Calculated properties

## LaCu2Zn (space group R3m)
DFT (r2SCAN) results
field gradient Vzz (La): -5.48 ×10²¹ V/m²
field gradient's asymmetry (La): 0.00
quadrupole coupling size (La): 27.3 MHz
highest NQR line (La): 5.85 MHz
field gradient Vzz (Zn): 4.83 ×10²¹ V/m²
field gradient's asymmetry (Zn): 0.00

## RbAcZnTe3 (space group P2_1/m, #11)
r2SCAN+rVV10 results
field gradient Vzz (Rb): 2.02 ×10²¹ V/m²
field gradient's asymmetry (Rb): 0.42
quadrupole coupling size (Rb): 6.54 MHz
highest NQR line (Rb): 3.36 MHz
field gradient Vzz (Zn): -2.52 ×10²¹ V/m²
field gradient's asymmetry (Zn): 0.05

## Sr4Ti3VO12 (space group I4/mmm, #139)
r2SCAN+U results
field gradient Vzz (Sr): -0.78 ×10²¹ V/m²
field gradient's asymmetry (Sr): 0.18
quadrupole coupling size (Sr): 5.76 MHz
highest NQR line (Sr): 0.957 MHz
field gradient Vzz (V): 9.53 ×10²¹ V/m²
field gradient's asymmetry (V): 0.26

## GdRh2B2C (space group I4/mmm, #139)
DFT (r2SCAN) results
field gradient Vzz (B): -1.49 ×10²¹ V/m²
field gradient's asymmetry (B): 0.00
quadrupole coupling size (B): 1.46 MHz
highest NQR line (B): 0.730 MHz
field gradient Vzz (C): -2.71 ×10²¹ V/m²
field gradient's asymmetry (C): 0.00

## CrAu4Zn3 (space group R-3m, #166)
DFT (r2SCAN) results
field gradient Vzz (Cr): 0.63 ×10²¹ V/m²
field gradient's asymmetry (Cr): 0.96
quadrupole coupling size (Cr): 2.28 MHz
highest NQR line (Cr): 1.31 MHz

## C2H10Ga2Ge4N2O12 (space group P-1, #2)
r2SCAN+rVV10 results
field gradient Vzz (N): 2.47 ×10²¹ V/m²
field gradient's asymmetry (N): 0.69
quadrupole coupling size (N): 1.22 MHz
highest NQR line (N): 1.13 MHz
field gradient Vzz (Ga): -3.26 ×10²¹ V/m²
field gradient's asymmetry (Ga): 0.42

## Fe3AlC (space group R-3m, #166)
DFT (r2SCAN) results
field gradient Vzz (C): 0.07 ×10²¹ V/m²
field gradient's asymmetry (C): 0.00

## Ca2BiPtO6 (space group P2_1/c, #14)
DFT (r2SCAN) results
field gradient Vzz (Ca): -3.01 ×10²¹ V/m²
field gradient's asymmetry (Ca): 0.66
quadrupole coupling size (Ca): 2.97 MHz
highest NQR line (Ca): 0.608 MHz
field gradient Vzz (Bi): -6.60 ×10²¹ V/m²
field gradient's asymmetry (Bi): 0.61

## Ca2Ru2Ga3 (space group C2/m, #12)
DFT (r2SCAN) results
field gradient Vzz (Ca): -3.74 ×10²¹ V/m²
field gradient's asymmetry (Ca): 0.31
quadrupole coupling size (Ca): 3.69 MHz
highest NQR line (Ca): 0.782 MHz
field gradient Vzz (Ru): -10.4 ×10²¹ V/m²
field gradient's asymmetry (Ru): 0.42

## Au5Ge2Sb2 (space group C2/m, #12)
DFT (r2SCAN) results
field gradient Vzz (Ge): 4.07 ×10²¹ V/m²
field gradient's asymmetry (Ge): 0.84
quadrupole coupling size (Ge): 19.3 MHz
highest NQR line (Ge): 3.02 MHz
field gradient Vzz (Sb): 12.0 ×10²¹ V/m²
field gradient's asymmetry (Sb): 0.16

## RbTl2MoBr6 (space group P2_1/c, #14)
r2SCAN+U+rVV10 results
field gradient Vzz (Mo): -0.56 ×10²¹ V/m²
field gradient's asymmetry (Mo): 0.39
quadrupole coupling size (Mo): 0.298 MHz
highest NQR line (Mo): 0.087 MHz

## TaNb2Au2 (space group I4/mmm, #139)
DFT (r2SCAN) results
field gradient Vzz (Ta): 14.4 ×10²¹ V/m²
field gradient's asymmetry (Ta): 0.00
quadrupole coupling size (Ta): 1102 MHz
highest NQR line (Ta): 236 MHz
field gradient Vzz (Nb): 2.19 ×10²¹ V/m²
field gradient's asymmetry (Nb): 0.00

## NaSnVCl6 (space group P-31c, #163)
r2SCAN+U+rVV10 results
field gradient Vzz (Na): 0.28 ×10²¹ V/m²
field gradient's asymmetry (Na): 0.00
quadrupole coupling size (Na): 0.699 MHz
highest NQR line (Na): 0.350 MHz
field gradient Vzz (Sn): 0.117 ×10²¹ V/m²
field gradient's asymmetry (Sn): 0.00

## Ca6NbO8 (space group Fm-3m)
DFT (r2SCAN) results
field gradient Vzz (Ca): 2.65 ×10²¹ V/m²
field gradient's asymmetry (Ca): 0.55
quadrupole coupling size (Ca): 2.62 MHz
highest NQR line (Ca): 0.543 MHz
field gradient Vzz (Nb): 5.43 ×10²¹ V/m²
field gradient's asymmetry (Nb): 0.00

## Sr2Ag4In3Sn (space group P-4m2, #115)
DFT (r2SCAN) results
field gradient Vzz (Sr): 1.24 ×10²¹ V/m²
field gradient's asymmetry (Sr): 0.59
quadrupole coupling size (Sr): 9.14 MHz
highest NQR line (Sr): 1.48 MHz
field gradient Vzz (Sn): -10.8 ×10²¹ V/m²
field gradient's asymmetry (Sn): 0.00

## CoNi12Ge3 (space group P4/mmm, #123)
DFT (r2SCAN) results
field gradient Vzz (Co): -5.40 ×10²¹ V/m²
field gradient's asymmetry (Co): 0.00
quadrupole coupling size (Co): 54.8 MHz
highest NQR line (Co): 11.8 MHz